First-principles data

With DFT-PBEsol, we obtain for ClHYb in P4/nmm a unit cell volume (Z = 2) of 92.23 Å³.
With DFT-PBEsol, we obtain for BiO8V2Y in I-4m2 a unit cell volume of 328.9 Å³ and a number of atoms in the cell of 24.